We ran r2SCAN+D4 on 1T-zirconium diselenide and found that its sliding energy barrier is 2.07 meV Å⁻² and its interlayer sliding barrier (at the harder gap if there are two) is 2.07 meV Å⁻².
When Bi2OS2 (P4/nmm) is calculated with rev-vdW-DF2, the sliding energy barrier is 15.99 meV Å⁻² and the interlayer sliding barrier (at the harder gap if there are two) is 15.99 meV Å⁻².
When zinc perrhenate (ZnRe2O8) (P-3m1) is calculated with rev-vdW-DF2, the sliding energy barrier is 12.94 meV Å⁻² and the interlayer sliding barrier (at the harder gap if there are two) is 12.94 meV Å⁻².
We ran r2SCAN+D4 on SbSe2 (C2/m) and found that its sliding energy barrier is 1.93 meV Å⁻² and its interlayer sliding barrier (at the harder gap if there are two) is 1.93 meV Å⁻².
We ran r2SCAN+rVV10 on Ni2Te4I (R-3m) and found that its sliding energy barrier is 6.94 meV Å⁻² and its interlayer sliding barrier (at the harder gap if there are two) is 6.94 meV Å⁻².
When CdCl2-type nickel chloride is calculated with r2SCAN+rVV10, the sliding energy barrier is 1.08 meV Å⁻² and the interlayer sliding barrier (at the harder gap if there are two) is 1.08 meV Å⁻².
We ran r2SCAN+rVV10 on Y2CClF (P321) and found that its sliding energy barrier is 0.19 meV Å⁻² and its interlayer sliding barrier (at the harder gap if there are two) is 2.90 meV Å⁻².
When ZrTiSe4 (zirconium titanium selenide) (P2/m) is calculated with optB86b-vdW, the sliding energy barrier is 3.71 meV Å⁻² and the interlayer sliding barrier (at the harder gap if there are two) is 3.71 meV Å⁻².
When dibarium nitride (Ba2N) (R-3m) is calculated with vdW-DF-cx, the sliding energy barrier is 0.29 meV Å⁻² and the interlayer sliding barrier (at the harder gap if there are two) is 0.29 meV Å⁻².